Computed values

| Crystal | Space group | Method | Result |
|---|---|---|---|
| Hf2Zr3TiC2N4 | Amm2 | DFT-PBE | unit-cell volume 286.2 Å³; number of formula units Z 2 |
| Ti2Zn3Si | Cmcm | DFT-PBEsol | unit-cell volume 341.8 Å³; number of formula units Z 4; volume per atom 14.24 Å³ |
| ScIr2RhB2 | Cmmm | hybrid DFT (HSE06) | unit-cell volume 151.3 Å³; number of atoms in the cell 12 |
| Sn4S3Te5 | Pm | vdW-DF-cx | unit-cell volume 342.8 Å³; number of formula units Z 1 |
| TiNbCu | P4/nmm | BEEF-vdW | unit-cell volume (Z = 2) 95.19 Å³ |
| BeZnCd2SeTe3 | Cm | PET-OMAD-S (machine-learned potential) | unit-cell volume (Z = 2) 446.0 Å³; volume per atom 27.87 Å³ |
| RuRh3Al4 | Pmmm | DFT-PBEsol | unit-cell volume 104.8 Å³; number of atoms in the cell 8; volume per atom 13.10 Å³ |
| Cu3HgGaS4 | Cm | DFT (r2SCAN) | unit-cell volume 343.1 Å³; number of formula units Z 2 |